First-principles data

- NbW$_{2}$SSe$_{5}$ (Cm): rev-vdW-DF2 volume of the conventional unit cell (Z = 2) 368.9 Å³, volume per atom 20.49 Å³